Compound & Space group & Method & Result \\
\hline
Hg1 Mg2 O3 & Pmmm & r2SCAN & cell volume V (Z = 2) 136.8 Å³ \\
Ge2 Sb1 Ta1 & R3m & PBE & unit-cell volume (hexagonal axes) 259.2 Å³; number of atoms in the cell 12; volume per atom 21.60 Å³ \\
Co1 Ru2 Si6 & Immm & MACE-MPA-0 (machine-learned potential) & unit-cell volume (Z = 2) 255.0 Å³ \\
CsAlSe2 & Ama2 & PBEsol & unit cell volume (16 atoms) 594.7 Å³; volume per atom 37.17 Å³ \\
HgGaAlTe2SSe & P1 & r2SCAN & unit cell volume (Z = 1) 201.1 Å³ \\
Ca2 N8 Si5 & Cc & HSE06 & unit cell volume 719.4 Å³; number of atoms in the cell 60 \\
Ge1 Si2 & P-3m1 & PBE & volume of the conventional unit cell 128.3 Å³; number of atoms in the cell 6 \\
ordered CdS0.75Te0.25 & Amm2 & PBE & unit cell volume 455.3 Å³; number of atoms in the cell 16 \\
In4 Te3 & R-3m & r2SCAN+rVV10 & volume of the unit cell (hexagonal axes) 629.5 Å³; number of atoms in the cell 21 \\
As1 F3 & Ama2 & r2SCAN+D3(BJ) & cell volume V (Z = 4) 264.1 Å³ \\
Ir1 Rh3 V12 & Fm-3 & MACE-MPA-0 (machine-learned potential) & unit cell volume 858.5 Å³; number of formula units Z 4 \\
Au7 Ga1 & Fm-3m & PET-OMat-S (machine-learned potential) & unit cell volume 570.2 Å³; number of formula units Z 4 \\
Ag1 C1 Zr2 & P63/mmc & LDA & cell volume 130.8 Å³; number of atoms in the cell 8 \\
C2 Co6 Ge1 Zn1 & P4/mmm & PBEsol & volume of the unit cell (10 atoms) 100.5 Å³; volume per atom 10.05 Å³ \\
Al1 Cl6 Cs2 Na1 & Fm-3m & PET-OMat-S (machine-learned potential) & cell volume V (40 atoms) 1140 Å³ \\
ε-Fe2N-type V2C & - & PET-OMAD-S (machine-learned potential) & volume of the unit cell 95.58 Å³; number of formula units Z 3 \\